| Formula | Symmetry | Method | Result |
|---|---|---|---|
| LaRh3Ga2 | P6/mmm, no. 191 | DFT (r2SCAN) | Vzz at the La nucleus 10.7 ×10²¹ V/m²; asymmetry parameter η of the La EFG tensor 0.00; La quadrupolar coupling magnitude 53.3 MHz; position of the highest-frequency peak in the lanthanum NQR spectrum 11.4 MHz; Vzz at the Rh nucleus -7.26 ×10²¹ V/m²; asymmetry parameter η of the Rh EFG tensor 0.67 |
| KCr2F12 | P-1, no. 2 | r2SCAN+U+rVV10 | Vzz at the K nucleus 0.69 ×10²¹ V/m²; asymmetry parameter η of the K EFG tensor 0.24; K quadrupolar coupling magnitude 1.01 MHz; position of the highest-frequency peak in the potassium NQR spectrum 0.511 MHz; Vzz at the Cr nucleus 6.03 ×10²¹ V/m²; asymmetry parameter η of the Cr EFG tensor 0.16 |
| BaPbCu2F8 | I422 | r2SCAN+U | Vzz at the Ba nucleus 7.00 ×10²¹ V/m²; asymmetry parameter η of the Ba EFG tensor 0.00; Ba quadrupolar coupling magnitude 39.9 MHz; position of the highest-frequency peak in the barium NQR spectrum 20.0 MHz; Vzz at the Pb nucleus 2.71 ×10²¹ V/m²; asymmetry parameter η of the Pb EFG tensor 0.00 |
| Ni2Rh2Ir5 | C2/m, no. 12 | DFT (r2SCAN) | Vzz at the Ni nucleus -1.04 ×10²¹ V/m²; Ni quadrupolar coupling magnitude 4.08 MHz; position of the highest-frequency peak in the nickel NQR spectrum 2.07 MHz; Vzz at the Rh nucleus -2.54 ×10²¹ V/m²; asymmetry parameter η of the Rh EFG tensor 0.10 |
| SrMgZn2In2 | P-3m1 | DFT (r2SCAN) | Vzz at the Sr nucleus -0.36 ×10²¹ V/m²; asymmetry parameter η of the Sr EFG tensor 0.00; Sr quadrupolar coupling magnitude 2.66 MHz; position of the highest-frequency peak in the strontium NQR spectrum 0.444 MHz; Vzz at the Mg nucleus 0.02 ×10²¹ V/m²; Vzz at the Zn nucleus 4.82 ×10²¹ V/m² |
| CaNiAuSi2 | I-4m2, no. 119 | DFT (r2SCAN) | Vzz at the Ca nucleus -0.11 ×10²¹ V/m²; asymmetry parameter η of the Ca EFG tensor 0.00; Ca quadrupolar coupling magnitude 0.104 MHz; position of the highest-frequency peak in the calcium NQR spectrum 0.022 MHz; Vzz at the Ni nucleus 0.17 ×10²¹ V/m²; asymmetry parameter η of the Ni EFG tensor 0.00 |
| LaRh2Ge | Cmcm, no. 63 | DFT (r2SCAN) | Vzz at the La nucleus -3.02 ×10²¹ V/m²; asymmetry parameter η of the La EFG tensor 0.99; La quadrupolar coupling magnitude 15.0 MHz; position of the highest-frequency peak in the lanthanum NQR spectrum 2.88 MHz; Vzz at the Ge nucleus -3.83 ×10²¹ V/m²; asymmetry parameter η of the Ge EFG tensor 0.00 |
| Sr2IrSi | Amm2, no. 38 | DFT (r2SCAN) | Vzz at the Si nucleus 2.94 ×10²¹ V/m²; asymmetry parameter η of the Si EFG tensor 0.97 |
| ScPd8Sb2 | Immm, no. 71 | DFT (r2SCAN) | Vzz at the Sc nucleus 0.12 ×10²¹ V/m²; asymmetry parameter η of the Sc EFG tensor 0.15; Sc quadrupolar coupling magnitude 0.663 MHz; position of the highest-frequency peak in the scandium NQR spectrum 0.142 MHz; Vzz at the Sb nucleus 4.15 ×10²¹ V/m²; asymmetry parameter η of the Sb EFG tensor 0.68 |
| US4Cl | P-1, no. 2 | r2SCAN+rVV10 | Vzz at the Cl nucleus 13.9 ×10²¹ V/m²; asymmetry parameter η of the Cl EFG tensor 0.03; Cl quadrupolar coupling magnitude 27.5 MHz; position of the highest-frequency peak in the chlorine NQR spectrum 13.8 MHz |
| LiSr2Be(B2O5)(BO3) | P2_1/c, no. 14 | DFT (r2SCAN) | Vzz at the Li nucleus 0.32 ×10²¹ V/m²; asymmetry parameter η of the Li EFG tensor 0.70; Li quadrupolar coupling magnitude 0.309 MHz; position of the highest-frequency peak in the lithium NQR spectrum 0.166 MHz; Vzz at the Be nucleus -0.105 ×10²¹ V/m²; asymmetry parameter η of the Be EFG tensor 0.83 |
| Cs2Li2US4 | C2/m, no. 12 | r2SCAN+rVV10 | Vzz at the Cs nucleus -7.88 ×10²¹ V/m²; asymmetry parameter η of the Cs EFG tensor 0.03; Cs quadrupolar coupling magnitude 0.654 MHz; position of the highest-frequency peak in the cesium NQR spectrum 0.140 MHz; Vzz at the Li nucleus 0.055 ×10²¹ V/m²; asymmetry parameter η of the Li EFG tensor 0.95 |
| LaNi2PtB | Imma, no. 74 | DFT (r2SCAN) | Vzz at the La nucleus -5.80 ×10²¹ V/m²; La quadrupolar coupling magnitude 28.9 MHz; position of the highest-frequency peak in the lanthanum NQR spectrum 6.19 MHz; Vzz at the Ni nucleus -3.82 ×10²¹ V/m²; asymmetry parameter η of the Ni EFG tensor 0.85 |
| LiClF | P-1, no. 2 | r2SCAN+rVV10 | Vzz at the Li nucleus 0.27 ×10²¹ V/m²; asymmetry parameter η of the Li EFG tensor 0.10; Li quadrupolar coupling magnitude 0.265 MHz; position of the highest-frequency peak in the lithium NQR spectrum 0.133 MHz; Vzz at the Cl nucleus 54.0 ×10²¹ V/m²; asymmetry parameter η of the Cl EFG tensor 0.02 |
| TaRhAu | Imm2, no. 44 | DFT (r2SCAN) | Vzz at the Rh nucleus -7.02 ×10²¹ V/m²; asymmetry parameter η of the Rh EFG tensor 0.40 |
| YCr(PO4)2 | P-3m1, no. 164 | r2SCAN+U | Vzz at the P nucleus -2.28 ×10²¹ V/m²; asymmetry parameter η of the P EFG tensor 0.00 |
| Ba4SbSe2 | I4_1/amd, no. 141 | r2SCAN+rVV10 | Vzz at the Ba nucleus -2.08 ×10²¹ V/m²; asymmetry parameter η of the Ba EFG tensor 0.75; Ba quadrupolar coupling magnitude 11.9 MHz; position of the highest-frequency peak in the barium NQR spectrum 6.47 MHz; Vzz at the Sb nucleus 2.18 ×10²¹ V/m²; asymmetry parameter η of the Sb EFG tensor 0.00 |
| Pd5SnSi | P4/mmm, no. 123 | DFT (r2SCAN) | Vzz at the Si nucleus -0.16 ×10²¹ V/m²; asymmetry parameter η of the Si EFG tensor 0.00 |